First-principles data

TaWMoAl [F-43m]; r2SCAN; C44: 111.0 GPa; orientationally averaged unscreened plasma frequency: 5.433 eV; bulk resistivity × MFP, directional mean: 7.065 10⁻¹⁶ Ω m²; Poisson's ratio (Hill): 0.416
NaSbTe2 [No. 166]; PET-OMAD-S (machine-learned potential); C44: 18.55 GPa; Poisson's ratio (Hill): 0.273; speed of sound (longitudinal, polycrystalline): 3.123 km s⁻¹; polycrystalline transverse sound velocity: 1.744 km s⁻¹; θ_D from elastic constants: 183.8 K